Computed values

PtSe2Br2, freestanding sheet
functional: HISS
electron affinity: 5.28 eV

LiBS2O8 [Pc], (001) slab, outermost layer half a layer of O, subsurface half a layer of O and S, from the bulk band edges
functional: HSE06
surface electron affinity: 2.29 eV

MgCd4S5 [I-4], (110) surface, ending in half a plane of S over Cd, S and Cd, from the bulk band edges
functional: HSE06
surface electron affinity: 4.79 eV

Sc4GeTe4 [C2/m], (110) surface, 11.3 Å film
functional: PBEsol
surface electron affinity: 4.33 eV